MgZnO2 (R-3m), Zn vacancy, in the growth that favours it most
functional: r2SCAN with HSE06 band edges
formation energy with Fermi level at valence band top (charge +2): 3.57 eV
formation energy with Fermi level at valence band top (charge -1): 4.55 eV
formation energy with Fermi level at valence band top (charge -2): 5.60 eV